Simulation summary

| crystal | symmetry | theory | largest electrons' part of the Pockels coefficient [pm/V] |
|---|---|---|---|
| orthorhombic bismuth titanate (Bi$_{4}$Ti$_{3}$O$_{12}$) | Aea2 | r2SCAN | 1.77 |